Q: What does GGA-PBE give for TlIO3 [R3m]?
A: The volume of the conventional unit cell (hexagonal axes) is 301.2 Å³, the number of atoms in the cell is 15 and the volume per atom is 20.08 Å³.

Q: What does r2SCAN+SOC give for Hf2Sn2SeS [P4mm, no. 99]?
A: The volume of the conventional unit cell is 126.1 Å³ and the number of formula units Z is 1.